Compound; Space group; Theory; L* (CIELAB colour); CIELAB a* (+ red, − green); CIELAB b*; Metric chroma C*ab
monoclinic La8Ga2Ge; C2/m; r2SCAN meta-GGA; 83; -1; 1; 1
orthorhombic Sr2AgGe3; Fmmm; r2SCAN meta-GGA; 72; -2; -2; 2
orthorhombic La4ON3; Cmmm; r2SCAN meta-GGA; 46; -3; -7; 8
rhombohedral VCrC2; R-3m; r2SCAN meta-GGA; 81; -4; 5; 7
hexagonal zirconium disilicide; P6222; r2SCAN meta-GGA; 78; -1; 1; 2
tetragonal Y4SbTe7; P-4m2; r²SCAN+rVV10; 61; 3; -11; 11
tetragonal WCr2Ga; P4/mmm; r2SCAN meta-GGA; 79; -3; 2; 3
tetragonal Mg2NiRh2PdZn2; P-4m2; r2SCAN meta-GGA; 80; 0.00; 3; 3
tetragonal Ba2AuZn; P4/mmm; r2SCAN meta-GGA; 73; -4; -2; 5
tetragonal Ni2RuPd; P4/mmm; r2SCAN meta-GGA; 90; 1; 2; 2
Rh4PtIn5; P4/mmm; r2SCAN meta-GGA; 73; 2; 5; 5
tetragonal HfZr2Ga; P4/mmm; r2SCAN meta-GGA; 80; 0.00; 1; 1
SrCoSi; P4/nmm; r²SCAN+rVV10; 69; 1; 13; 13
rhombohedral Ta2V3Mn; R-3m; r2SCAN meta-GGA; 83; 1; -1; 1
La8AsTe4S3; R-3m; r²SCAN+rVV10; 47; 2; -11; 11
IrZn3; I4/mmm; r2SCAN meta-GGA; 71; 2; 1; 2
hexagonal Pd5AuIn3; P63/mcm; r2SCAN meta-GGA; 79; 3; 7; 8
tetragonal Ca2AgAl; P4/mmm; r2SCAN meta-GGA; 73; 3; -5; 6
tetragonal Ca2AgIn7; P-4m2; r2SCAN meta-GGA; 83; 2; -4; 4
orthorhombic Sr3ZnIn2; Cmmm; r2SCAN meta-GGA; 82; 0.00; 1; 1
La2PdIn2; C2/m; r2SCAN meta-GGA; 77; 0.00; 6; 6
tetragonal SrMg2In2; I4/mmm; r2SCAN meta-GGA; 82; 1; 14; 14
tetragonal KRh2As2; I4/mmm; r2SCAN meta-GGA; 70; -5; -4; 6
tetragonal RhAg3Zn4; P4/mmm; r2SCAN meta-GGA; 86; 1; 14; 14